Simulation summary

Calculations on the Bi-for-As or Bi-for-P substitution at the heterointerface of In₀.₅Ga₀.₅P on (001)-oriented GaAs (incorporated dose: 1.56x10^14 at/cm2) with r²SCAN yield a segregation energy (from the interior of GaAs) of 0.00 eV, a segregation energy (from the interior of In0.5Ga0.5P) of -0.14 eV, a partition energy (inside In0.5Ga0.5P less inside GaAs) of 0.14 eV and a shift of the band offsets (In0.5Ga0.5P less GaAs) of 0.00 eV. Calculations on HfPuBa₂N₄ (space group P4mm) with HSE06 yield a calculated band gap of 1.37 eV. Calculations on SnRu₄TaYGe (space group P4/mmm) with r²SCAN yield a bulk modulus of 203 GPa. Calculations on Pd₂Se₃ (space group Cmcm) with r2SCAN+rVV10 yield an exfoliation energy of 19.49 meV/Å². Calculations on PdO₂Cl₂ (space group P1̄) with r2SCAN+rVV10 yield a mean Bader basin volume (Pd) of 18.1 Å³, a mean Bader basin volume (Cl) of 26.3 Å³ and a mean Bader basin volume (O) of 15.6 Å³. Calculations on Mg3In13 (space group Amm2) with r²SCAN yield a states at the Fermi level per eV per atom of its element (In 5s) of 0.12 and a states at the Fermi level per eV per atom of its element (In 5p) of 0.30. With HSE06, we obtain for cubic antiperovskite Ba3SbN (space group Pm-3m) a calculated least direct gap of 0.49 eV, a calculated band gap with spin-orbit coupling of 0.46 eV and a calculated least direct gap with spin-orbit coupling of 0.46 eV. Calculations on FeMgGe₂ (space group Cmcm) with r²SCAN yield a mean Bader charge (Mg) of 1.59 e, a mean Bader charge (Fe) of -0.49 e and a mean Bader charge (Ge) of -0.55 e. Calculations on SrPt2Ge2 (space group I4/mmm) with r²SCAN yield a volume of 19.9 Å³ per atom. With r²SCAN, we obtain for PdCl₃F (space group Cm) a formation energy of -0.63 eV per atom. With r²SCAN, we obtain for Ti₃La₂BaO₁₀ (space group Cmcm) a gap slope with pressure of -3.4 meV/GPa, a calculated gap slope with log volume of 0.45 eV, a calculated least direct gap slope with log volume of 0.69 eV and a hydrostatic bulk modulus of 132 GPa. Calculations on SrHg2In2 (space group I4/mmm) with r2SCAN+rVV10 yield a density of 8.98 g/cm³, an energy above competing phases of -10 meV/atom, a cohesive energy of 2.18 eV/atom and a states at Fermi level of 0.38 per eV per atom.